DFT results

According to r2SCAN+rVV10, tetragonal TaRu (101) grown on cubic InSb (100) (remark: this method failed a lab check: work of separation) has a work of separation of 2.20 J/m². As measured, ZrO2 (phase not stated) has a mean surface energy of 0.6 J/m². According to r²SCAN, the (102) surface of anatase-type ZrO2 in I41/amd has a surface energy of 1.22 J/m². At the r2SCAN+DMFT at 600 K level, Nb6FeO4 in P4/mmm, No. 123 (double counting: following, bands: r2scan, kelvin: 600) shows a magnetic ions' share of the states at the poorer edge of the gap by DMFT, taken as 0 if there is no gap or a wide band sets it of 0.00 %. At the r²SCAN level, Ni2La3Si4 in C2/m, No. 12 (remark: metallic, and in good metals electrons carry most of the heat) shows a bulk over shear modulus of 1.86, a longitudinal sound speed of 5.32 km/s, a transverse sound speed of 2.98 km/s, a mean sound speed of 3.32 km/s, a Debye temperature of 358 K and a minimum lattice thermal conductivity of 0.82 W/(m K).